Compound, Space group, Method, Remark, Result
InAuP2, P-4m2, PET-OMat-S (machine-learned potential), -, unit cell volume (Z = 1) 92.93 Å³; volume per atom 23.23 Å³
GaNH2, P3m1, r2SCAN+D3(BJ), -, conventional cell volume 40.65 Å³; number of formula units Z 1
AgPb(BF4)F2, P1, r2SCAN+rVV10, -, volume of the conventional unit cell (9 atoms) 133.4 Å³
C13H11NOS, P2_1, r2SCAN+rVV10, -, unit cell volume 515.2 Å³; number of atoms in the cell 54
V3CoNi2, P4/mmm, r2SCAN meta-GGA, -, volume of the unit cell 69.14 Å³; number of formula units Z 1
Hf2SiAs3, P-4m2, DFT (PBEsol), -, volume of the conventional unit cell 105.8 Å³; number of formula units Z 1
LiCaAs, P6_3mc, r2SCAN+rVV10, -, unit cell volume (Z = 8) 483.4 Å³
Zr8O7Se8S, R3, r2SCANh, -, cell volume (hexagonal axes) 1248 Å³; number of atoms in the cell 72; volume per atom 17.34 Å³
BiScSnO6, P4_2nm, r2SCAN+rVV10, -, volume of the unit cell 225.5 Å³; number of atoms in the cell 18
RhAgCu2, Fm-3m, r2SCAN meta-GGA, -, cell volume 215.2 Å³; number of atoms in the cell 16; volume per atom 13.45 Å³
InGaAlAs3, Cc, MACE-MPA-0 (machine-learned potential), -, volume of the unit cell 610.6 Å³; number of atoms in the cell 24; volume per atom 25.44 Å³
Ag2SiTe3, C2/c, r2SCAN meta-GGA, -, unit cell volume (Z = 4) 766.0 Å³
alpha-TiAu, -, BLYP, -, volume of the conventional unit cell (Z = 2) 72.00 Å³; volume per atom 18.00 Å³
hafnium germanate, I4_1/amd, r2SCAN meta-GGA, -, volume of the unit cell 278.4 Å³; number of atoms in the cell 24
VMnCoNi, Pmmm, DFT (PBEsol), doubtful, cell volume V 43.33 Å³; number of atoms in the cell 4; volume per atom 10.83 Å³
BaSrPtGe, R3m, r2SCAN meta-GGA, -, unit cell volume (hexagonal axes) 437.4 Å³; number of formula units Z 3